r²SCAN run on tetragonal Hf4PtGe (space group P4/mcc, tetragonal) finished: electrons per atom (filled shells, Hf 5d) = 3.0, band centre from the Fermi level (filled shells, Hf 5d) = -1.76 eV, electrons per atom (filled shells, Pt 5d) = 8.8, band centre from the Fermi level (filled shells, Pt 5d) = -4.42 eV, electrons per atom (filled shells, Ge 4s) = 1.3, band centre from the Fermi level (filled shells, Ge 4s) = -9.12 eV
PBEsol+DMFT run on hexagonal Ni5Al (space group P-62m, hexagonal), Al-site Sn, 1 in 6 finished: largest lasting moment of a d shell in the paramagnet = 0.196 μB, largest instantaneous moment of a d shell = 1.021 μB
r²SCAN+rVV10 run on tetragonal Li2BaSnS4 (space group I-42m, tetragonal) finished: formation energy = -1.47 eV/atom
r²SCAN run on Ba2MgF6 (space group P-3m1), at 300 K finished: frequency below which heat is carried in 100 nm grains (50%) = 86 cm-1, frequency below which heat is carried in 100 nm grains (90%) = 317 cm-1
r²SCAN+rVV10 run on triclinic C26H12N4S2 (space group P-1, triclinic) finished: calculated band gap = 0.59 eV
r²SCAN+U+rVV10 run on triclinic MgCr2F12 (space group P-1, triclinic) finished: elastic constant (C24) = 4.0 GPa, elastic constant (C25) = 1.1 GPa, elastic constant (C26) = -1.9 GPa, elastic constant (C34) = 0.4 GPa, elastic constant (C35) = 2.7 GPa, elastic constant (C36) = -1.4 GPa
r²SCAN+U+rVV10 run on triclinic RbTl2MnBr6 (space group P1, triclinic) finished: energy above hull = 95 meV/atom, density = 5.19 g/cm³, formation energy with spin-orbit coupling = -1.079 eV/atom
r²SCAN run on monoclinic BaSiO3 (barium metasilicate) (space group C2/c, monoclinic) finished: bulk over shear modulus = 2.05, longitudinal sound speed = 5.24 km/s, transverse sound speed = 2.85 km/s, mean sound speed = 3.18 km/s, Debye temperature = 367 K, minimum lattice thermal conductivity = 0.92 W/(m K)
r²SCAN+U run on monoclinic Mo9O26 (space group P2/c, monoclinic) finished: elastic constant (C46) = 2.0 GPa
r²SCAN+U run on monoclinic Ce(OH)2Cl (space group P21/m, monoclinic) finished: elastic constant (C44) = 34.1 GPa, elastic constant (C55) = 12.5 GPa, elastic constant (C66) = 42.4 GPa, elastic constant (C15) = -4.1 GPa, elastic constant (C25) = 4.2 GPa, elastic constant (C35) = -1.1 GPa
RPA@r²SCAN run on trigonal GaB2As3 (space group P3m1, trigonal) finished: formation energy = -0.05 eV/atom
optB88-vdW run on NbFeSb (space group F-43m) finished: magnetic moment = 0.00 μB/atom
r²SCAN run on monoclinic Na5PuO5 (space group C2/m, monoclinic) finished: energy above hull = 0.0 meV/atom, cohesive energy = 4.23 eV/atom, density = 4.72 g/cm³, formation energy with spin-orbit coupling = -2.184 eV/atom
r²SCAN run on monoclinic Bi2MgIrO6 (space group P21/c, monoclinic) finished: formation energy = -1.47 eV/atom
r²SCAN+U run on BaLa2Mn3O9 (space group P-3c1) finished: magnetic moment = 0.73 μB/atom
r²SCAN run on monoclinic La3Ru2Sn3 (space group C2/m, monoclinic) finished: resistivity times mean free path along worst axis = 30.6 ×10⁻¹⁶ Ω m²
r²SCAN with HSE06 band edges run on cubic MgZn3S4 (space group P-43m, cubic), interstitial S, in the growth that favours it most finished: formation energy with Fermi level at valence band top (charge +3) = 1.38 eV, formation energy with Fermi level at valence band top (charge +2) = 0.87 eV, formation energy with Fermi level at valence band top (charge +1) = 1.35 eV, formation energy with Fermi level at valence band top (charge 0) = 1.93 eV, formation energy with Fermi level at valence band top (charge -1) = 5.24 eV, formation energy with Fermi level at valence band top (charge -2) = 8.57 eV
r²SCAN+rVV10 with HSE06 band edges run on P4/ncc Sr3SiO5(101) on Fm-3m HfO2(111) finished: valence offset (film less substrate) = 0.47 eV, conduction offset (film less substrate) = 0.65 eV
r²SCAN+rVV10 with HSE06 band edges run on film of orthorhombic BaSiO3 (001) on tetragonal CuGaTe2 (110) finished: valence offset (film less substrate) = -2.93 eV, conduction offset (film less substrate) = 2.33 eV
GGA-PBEsol run on Cd2SSe (space group I41/amd), -1.5% biaxial strain in the (001) plane (remark: without LO-TO splitting) finished: highest zone-center phonon = 229 cm-1
r²SCAN run on titanium tin carbide MAX phase finished: nearest neighbours (Ti–C) = 2.14 Å, nearest neighbours (Ti–Sn) = 2.96 Å
r²SCAN+rVV10 run on monoclinic Ca6As2Se3 (space group C2/m, monoclinic) finished: calculated least direct gap = 1.05 eV
r²SCAN + spin-orbit coupling run on YNbFe10 (space group Pmmm) finished: magnetic anisotropy constant = 0.036 MJ/m³, magnetic anisotropy energy = 0.0038 meV per magnetic atom, magnetic anisotropy field = 0.057 T, magnetic hardness parameter = 0.13, bound on the energy product = 70 kJ/m³, spin magnetisation = 1.59 T
HSE run on bixbyite yttrium oxide finished: calculated band gap = 5.68 eV [experimental value: band gap = 5.6 eV (approximate)]